Simulation summary

| compound | space group | method | result |
|---|---|---|---|
| ε-FeSi | - | DFT-PBEsol | cell volume V (Z = 4) 85.53 Å³ |
| trigonal Tl3BH4Br2 | P3m1 | r2SCAN+rVV10 | cell volume V (Z = 1) 218.9 Å³ |